Simulation summary

Q: What does HSE06+D3 give for NaCl-type BaS?
A: The optical dielectric constant is 4.37.
In experiments on it, the electronic permittivity is 4.64 (rock-salt).

Q: What does G0W0+BSE give for GaScO₃ (space group R3c)?
A: The index of refraction at 589 nm (excitons included) is 2.132.

Task: estimate the r²SCAN+rVV10 result for C₁₄H₁₂N₂O₈ (space group P1̄).
Answer: average Bader volume of C 8.2 Å^3, average Bader volume of H 3.7 Å^3, average Bader volume of O 16.2 Å^3 and average Bader volume of N 12.6 Å^3

Q: What does r2SCAN give for NbCoRu₂ (space group Amm2)?
A: The shear modulus of elasticity is 95.0 GPa, the Young's modulus (Y) is 252 GPa, the Poisson ratio (ν) is 0.33, the theoretical density is 10.6 g/cm3, the incompressibility K is 240 GPa and the AU is 0.17.

Q: What does HSE06 give for Ca₃GaO (space group Pm3̄m) (+0.8% isotropic strain within the (001) plane) (remark: doubtful: the k-mesh, or the interpolation on it, may be too coarse)?
A: The strain energy is 1.048 meV/atom and the mean in-plane stress σ∥ (positive = tensile) is 0.907 GPa.

Q: What does PBEsol give for Cd₃Hg₂S₂Te₃ (space group Imm2)?
A: The shear modulus (VRH average) is 14.98 GPa, the Young's modulus (Voigt–Reuss–Hill average) is 40.60 GPa, the Poisson's ratio from the Hill-averaged bulk and shear moduli is 0.355, the longitudinal sound speed in the polycrystalline material is 3.198 km s⁻¹, the transverse elastic wave velocity in the polycrystal is 1.515 km s⁻¹ and the ΘD (elastic) is 163.0 K.

Task: estimate the r²SCAN+rVV10 result for InAsS₃ (space group Cmc2₁).
Answer: ∂Eg/∂p -50.8 meV/GPa, calculated bandgap volume deformation potential αV 1.65 eV, calculated volume deformation potential of the minimum direct band gap 1.74 eV and incompressibility K 32.5 GPa

Task: estimate the r2SCAN result for SrPt₂ZnIn (space group I4̄m2).
Answer: volume per atom 21 Å³/atom

Q: What does r2SCAN give for ScGe₂TaO₈ (space group I4̄m2)?
A: The vibrational frequency with the highest IR intensity is 712 cm-1, the infrared intensity IIR of the strongest IR-active phonon is 4473 km/mol, the sum of IR intensities is 11742 km/mol and the highest polar longitudinal optical phonon frequency is 913 cm-1.

Q: What does r²SCAN+U shifted to the HSE06 gap give for Yb₂CoRhO₆ (space group C2/m)?
A: The n(0) is 2.64, the optical dielectric constant is 6.95, the refractive index n (λ = 589 nm) is 3.09, the long-wavelength Δn is 0.174, the Δn(589 nm) is 0.431 and the threshold energy for direct absorption of 1 per micrometer is 2.48 eV.

Task: estimate the r²SCAN with HSE06 band edges result for an iron monovacancy in loellingite FeAs₂ (under the most favorable growth conditions for the defect).
Answer: formation energy (EF = Eg/2) 1.90 eV

Task: estimate the r2SCAN result for a (111) slab of FeSc₂S₄ (space group Fd3̄m) (terminated by half a layer of Sc, with Fe beneath).
Answer: directionally averaged tensile surface stress 0.1 N/m